| formula | symmetry | case | theory | result |
|---|---|---|---|---|
| Ga2Al2As3Sb | P3m1, #156 | neutral Sb antisite on the As site (next to 1 Al and 3 Ga), 32-atom simulation cell | DFT-PBEsol | calculated gap between filled and empty levels 0.050 eV |
| WAlO4 | C2/m, #12 | Ge-for-Al substitution, 1 in every 6 substituted | DFT-r2SCAN | calculated gap between filled and empty levels 0.279 eV |
| Bi2SbGaTe6 | - | S-for-Te substitution (site 5 of 6) in a sheet, 1 in every 12 substituted | r2SCAN+SOC | calculated gap between filled and empty levels 0.496 eV |
| TiVMo2O10 | P4 | - | DFT-HSE06 | calculated gap between filled and empty levels 2.647 eV; largest spin moment on one atom 1.006 μB |
| SbTe | P-3m1, #164 | - | DFT (LDA) | calculated gap between filled and empty levels 0.140 eV |